Calculated properties

r²SCAN gives Sc2RhSi2 [C2/m, #12] an elastic constant C46 of -0.9 GPa.